Simulation summary

Fe1 Ge5 Mn2 (P4̄n2), temperature: 300 K by DFT-r2SCAN -> third-order force as a percentage of the second-order force for classical thermal displacements 17, 4ph percentage of the scattering rate of heat-carrying modes 6, percent of lattice heat conduction due to interband phonon tunneling 28
Ir8 La3 Sn1 (R3m) by DFT-r2SCAN -> worst-axis ρ0λ 20.2 ×10⁻¹⁶ Ω m²
Ca1 F5 W1 (C2/c) by r2SCAN+U -> Pugh's ductility index (B/G) 3.19, speed of longitudinal sound waves 4.61 km s⁻¹, shear sound velocity 2.17 km s⁻¹, Debye-averaged speed of sound 2.44 km s⁻¹, T_Debye 288 K, κL,min 0.78 W m⁻¹ K⁻¹
reedmergnerite (NaSi₃BO₈) by rVV10 -> elastic constant C33 119 GPa, elastic constant C44 56.7 GPa, elastic constant C66 37.3 GPa
Bi1 K2 Li4 Sb1 (Pmm2) by r2SCAN+rVV10 -> average K Bader charge 0.74 e, average Li Bader charge 0.85 e, average Bi Bader charge -2.42 e, average Sb Bader charge -2.47 e
Au1 In1 Pd4 (P3m1), keeping the AuAg₄In lattice by DFT-r2SCAN -> average nearest-neighbor distance 2.870 angstrom, Pd-site bond length averaged over the 12 nearest neighbours 2.961 angstrom
Hf3Zr3MnInBi (P-6), 1 + 1 superlattice by WC -> density of states within about 0.4 eV of the Fermi energy 0.996 states/eV per atom
As2 Ca3(0001) surface (P3̄m1), Ca-terminated, with As beneath by r2SCAN+rVV10 -> isotropic part of the surface stress tensor (positive for tension) 1.0 N/m
Ag4 Ba1 Sr3 (Im3̄m) by DFT-r2SCAN -> ratio of absorption cross-section to particle volume for a small sphere suspended in water at wavelengths of 400 to 700 nm 26 μm²/μm³, ratio of absorption cross-section to particle volume for a small sphere suspended in water at wavelengths of 700 to 1350 nm 18 μm²/μm³
Ca2 N3 V1 (C2/c), p-type carriers by HSE06 + SOC -> Seebeck coefficient α for a doping density of 1e+18/cm³ at 300 K 625 uV/K, Seebeck coefficient α for a doping density of 1e+19/cm³ at 300 K 428 uV/K, Seebeck coefficient α for a doping density of 1e+20/cm³ at 300 K 244 uV/K, Seebeck coefficient α for a doping density of 1e+21/cm³ at 300 K 96 uV/K
Ba1 Co1 Mn1 O5 Y1 (Cm) by r2SCAN+U -> average Ba Bader charge 1.56 e, average Y Bader charge 2.24 e, average Co Bader charge 1.34 e, average Mn Bader charge 1.66 e, average O Bader charge -1.36 e
Nb2AuGa (P4/mmm) by DFT-r2SCAN -> reflectance at 450 nm 48 %, reflectance at 550 nm 52 %, reflectance at 633 nm 55 %, reflectance at 650 nm 56 %
Al8 Cr4 Y1 (I4/mmm) by DFT-r2SCAN -> largest spin magnetic moment in an atom-centered sphere 2.89 Bohr magnetons, altermagnetic stabilisation energy, min E_other − min EAM -208 meV per magnetic atom
In2 O6 Ru1 Sr1 (Pnma) by DFT-r2SCAN -> crystal density 6.56 g cm⁻³, ΔE vs. competing phases 79 meV per atom, cohesive energy (E_coh) 4.87 eV/atom
Ca1 Cd2 Pb2 Sr1 (P3m1) by DFT-r2SCAN -> ⟨V_Bader⟩(Sr) 20.9 Å3, ⟨V_Bader⟩(Ca) 16.1 Å3, ⟨V_Bader⟩(Cd) 28.8 Å3, ⟨V_Bader⟩(Pb) 40.2 Å3
glassy Se₀.₆₁As₀.₃₉ by r2SCAN+rVV10 (remark: a learned potential made the glass) -> mass per unit volume 4.407 g cm⁻³, Young's modulus 15.009 GPa, ⟨CN⟩ 2.397, mean bond distance 2.425 angstrom, formation energy -0.029 eV/atom